Q: What does r2SCAN with spin–orbit coupling give for C12H26Cl2N6O12Pd (P-1)?
A: The spin splitting of the valence band is 0.00 meV, the valence-band linear Rashba/Dresselhaus spin-splitting coefficient is 0.00 eV Å, the spin-splitting energy ΔE (CB) is 0.00 meV and the spin-splitting parameter α of the conduction band is 0.00 eV Å.

Task: estimate the r2SCAN+rVV10 result for C14H16N2O2S4 (P21/c).
Answer: mean Bader atomic volume of carbon 9.5 Å3, mean Bader atomic volume of hydrogen 5.7 Å3, mean Bader atomic volume of oxygen 17.9 Å3, mean Bader atomic volume of nitrogen 12.9 Å3 and mean Bader atomic volume of sulfur 25.3 Å3

Q: What does r2SCAN give for Nb3Mo3AlSn (R3)?
A: The formation energy from the elements is -0.21 eV atom⁻¹.

Q: What does r2SCAN give for Ag2Al4Ga3 (C2/m)?
A: The formation energy from the elements is 0.06 eV atom⁻¹.

Q: What does HSE06 with spin–orbit coupling give for holes in Sr2Mg2P3 (C2/m)?
A: The (S²σ/τ)_max at room temperature is 7.1 ×10¹⁰ W/(m K² s), the (S²σ/τ)_max at T = 600 K is 15 ×10¹⁰ W/(m K² s) and the (S²σ/τ)_max at T = 900 K is 19 ×10¹⁰ W/(m K² s).

Q: What does r2SCAN+rVV10 give for melt-quenched amorphous Si-Sr-O-N (cation ratio Si:Sr = 70:30, N/(N+O) = 0.67) (remark: a learned potential made the glass)?
A: The mass per unit volume is 3.41 g cm⁻³.

Q: What does HSE06 give for BrTeTl3 (C2/m) (+1.5% equibiaxial strain in (100))?
A: The theoretical Eg^dir is 1.166 eV, the E_strained − E_unstrained is 0.961 meV/atom and the average in-plane normal stress (+ tensile, − compressive) is 0.251 GPa.

Task: estimate the HSE06 with r2SCAN's spin-orbit shift result for the WSe2/ZrSe2 vdW heterojunction.
Answer: theoretical Eg(ZrSe2) 1.08 eV and theoretical Eg(WSe2) 1.72 eV